crystal  symmetry  system  theory  remark  result
CrNb₄S₈(101̄0) surface  No. 194  terminated by half a plane of Nb over 2 S, 2 S, CrNb₂, 2 S, 2 S, 2 Nb and 2 S  DFT (r2SCAN)  -  vertical relaxation of surface niobium (negative towards the centre of the slab) -0.26 Å
tetragonal InGaSb₂ (112) [zincblende (110)] grown on hexagonal Sc₂O₂S (0001)  -  -  r2SCAN+rVV10  -  work of separation per unit area 0.257 J/m²; minimum interfacial distance 2.41 Å; interface dipole Δ 0.135 eV
BaBe₃O₄  No. 190  -  DFT (r2SCAN)  -  enthalpy of formation -2.94 eV/atom
WC-type tungsten mononitride  -  yttrium incorporated on the tungsten sublattice, 1 of 18 replaced  r2SCAN+rVV10  doubtful: the cells may differ in a second way, such as a distortion that only some of them made, so their differences needn't come from the stated change  electronic DOS in a window of about ±0.4 eV centered on the Fermi energy 0.400 states/eV per atom
In₂Ga₂P₃As  -  film with its surfaces parallel to the (112̄0) planes, about 10 Å thick, orientation given in the ordered crystal's axes, with nitrogen in place of the outermost arsenic  hybrid DFT (HSE06)  -  ionization energy 5.54 eV
FePS  No. 31  -  DFT (r2SCAN)  -  one-dimensional r.m.s. amplitude of vibration of iron atoms at 298 K 0.053 Å; one-dimensional r.m.s. amplitude of vibration of phosphorus atoms at 298 K 0.059 Å; one-dimensional r.m.s. amplitude of vibration of sulfur atoms at 298 K 0.058 Å
Zr₂Ni₃Si  No. 194  -  DFT (r2SCAN)  -  absorption cross section per unit volume of a small sphere in water from 400 to 700 nm 13 μm²/μm³; absorption cross section per unit volume of a small sphere in water from 700 to 1350 nm 4.5 μm²/μm³
Sr2Pd3PtAs4  P-4m2  -  hybrid DFT (HSE06)  -  theoretical band gap E_g 0.00 eV